Simulation summary

We ran HSE06 on FeGa₂ (Pmmm, #47) and found that its total spin moment per formula unit is 0.00 μB.
When AlBaLaO₄ (P2₁2₁2₁, #19) is calculated with r2SCAN+rVV10, the total spin moment per formula unit is 0.00 μB.
When Al₃BC₂Gd (P6₃mc, #186) is calculated with PBE+U (remark: another spin order may be lower), the total spin moment per formula unit is 7.03 μB.
We ran LDA on Al₃CoRh₂ (P4/mmm, #123) and found that its total spin moment per formula unit is 0.00 μB.
We ran r2SCAN on CaWO4 (I41/a) and found that its total spin moment per formula unit is 0.00 μB.
We ran r2SCAN on potassium tetraiodozincate (P2₁/m, #11) and found that its total spin moment per formula unit is 0.00 μB.
When SSc₃ (Cmcm, #63) is calculated with r2SCAN+rVV10 (remark: the magnetic order is undecided), the total spin moment per formula unit is 0.00 μB.
We ran r2SCAN on AcCs₂F₁₂Mg₃ (R3̄m, #166) and found that its total spin moment per formula unit is 1.00 μB.
We ran HSE06 on Mg₂N₄PV (Fmm2, #42) and found that its total spin moment per formula unit is 0.00 μB.
We ran r2SCAN on lithium aluminum disulfide (F4̄3m, #216) and found that its total spin moment per formula unit is 0.00 μB.
When YTa2O6 (Pmc21) is calculated with r2SCAN (remark: the magnetic order is undecided), the total spin moment per formula unit is 0.00 μB.
We ran r2SCAN on lead hafnate (C2/m, #12) and found that its total spin moment per formula unit is 0.00 μB.